Simulation summary

Ba$_{2}$Cu$_{2}$Si (No. 166) by r2SCAN+rVV10 -> Si quadrupolar asymmetry parameter η$_{Q}$ 0.00
TaIr$_{3}$In$_{2}$ (No. 123) by r²SCAN -> Ta quadrupolar asymmetry parameter η$_{Q}$ 0.00, EFG V$_{zz}$ (In) -4.28 ×10²¹ V/m², In quadrupolar asymmetry parameter η$_{Q}$ 0.00
RhIrGaAl (No. 99) by r²SCAN -> Rh quadrupolar asymmetry parameter η$_{Q}$ 0.00, EFG V$_{zz}$ (Ga) -0.82 ×10²¹ V/m², Ga quadrupolar asymmetry parameter η$_{Q}$ 0.00, unsigned quadrupole coupling constant (QCC) of Ga 3.38 MHz, highest pure quadrupole resonance frequency of gallium 1.69 MHz